r2SCAN+rVV10 gives Ti(0001) on KBr(001) (rock salt structure) an interfacial distance of 2.22 Å.
r2SCAN gives Cs3BaTc2O8 [P-3m1, trigonal] a computed energy gap of 0.00 eV.
PET-OMAD-S (machine-learned potential) predicts that CaLaAuCd [F-43m, cubic] (remark: without LO-TO splitting) has a highest phonon wavenumber at q = 0 (without LO–TO splitting) of 165 cm⁻¹.
r2SCAN gives Rh2TiIn [P4/mmm, tetragonal] a main component Vzz of the EFG tensor at In of -8.00 ×10²¹ V/m², an In-site field-gradient asymmetry parameter of 0.00, a magnitude of the In quadrupole coupling constant of 149 MHz and a highest-frequency In NQR line of 24.9 MHz.
r2SCAN gives the Cd–F complex (Cd_Ga–F_N) in gallium nitride a complex binding energy ((Cd_Ga-F_N)^{•} formed from Cd_Ga′ + F_N^{••}, energy cost of separating the pair) of 1.58 eV and a complex binding energy ((Cd_Ga-F_N)′ formed from Cd_Ga′ + F_N^{×}, energy cost of separating the pair) of 0.82 eV.
r2SCAN predicts that FeRh2Al8 [Immm, orthorhombic] has a rigidity modulus of 80.5 GPa, an E of 202 GPa, a Poisson's ratio (μ) of 0.25, a calculated density of 4.95 g/cm^3, a bulk modulus −V(∂P/∂V) of 134 GPa and an elastic anisotropy index Aᵁ of 0.43.
r2SCAN+rVV10 predicts that Mg5CdPt4Au2 [I4/mmm, tetragonal] (at 15 GPa) has an atomic volume of 14.7 Å³/atom.
r2SCAN gives Sr2VH6 [Fm-3m, cubic] a main component Vzz of the EFG tensor at Sr of 0.129 ×10²¹ V/m², a Sr-site field-gradient asymmetry parameter of 0.00, a magnitude of the Sr quadrupole coupling constant of 0.949 MHz, a highest-frequency Sr NQR line of 0.158 MHz, a main component Vzz of the EFG tensor at V of 0.00 ×10²¹ V/m² and a main component Vzz of the EFG tensor at H of 0.44 ×10²¹ V/m².
PBEsol+DMFT gives HfTiMoPt [P4mm, tetragonal] a largest long-lived d-shell local moment in the paramagnetic state of 0.118 Bohr magnetons, a highest instantaneous on-site magnetic moment of the d electrons of 1.730 Bohr magnetons and a mass enhancement m*/m of 1.103.
HSE06 + SOC gives mobile electrons in SrLa2Se4 [I-42d, tetragonal] a thermoelectric power at 300 K and a carrier density of 1e+18 cm⁻³ of -413 μV/K, a thermoelectric power at 300 K and a carrier density of 1e+19 cm⁻³ of -226 μV/K, a thermoelectric power at 300 K and a carrier density of 1e+20 cm⁻³ of -106 μV/K and a thermoelectric power at 300 K and a carrier density of 1e+21 cm⁻³ of -78 μV/K.
GW (G0W0 from HSE06) gives ZnRuO4 [P2/c, monoclinic] a computed energy gap of 1.06 eV.
MACE-MPA-0 (machine-learned potential) predicts that NiB4 [R-3m] (+1% biaxial strain in the (0001) plane) has a lowest optical phonon frequency at Γ (imaginary shown as negative) of 200.0 cm⁻¹.